Simulation summary

With r2SCAN+rVV10 with HSE06 band edges, we obtain for the F<sub>S</sub> defect in 1T-HfS<sub>2</sub> (space group P-3m1) (in the growth that favours it most) (remark: further charges may be stable) a ΔE<sub>f</sub>(q = +1) with the Fermi energy at the VBM of -0.66 eV and a ΔE<sub>f</sub>(q = 0) with the Fermi energy at the VBM of 1.18 eV.
With r2SCAN with HSE06 band edges, we obtain for the As<sub>P</sub> defect in Cu<sub>2</sub>P<sub>7</sub> (space group C2/m) (site 8j at 0.12 0.34 0.17, in the growth that favours it most) a ΔE<sub>f</sub>(q = 0) with the Fermi energy at the VBM of -0.02 eV.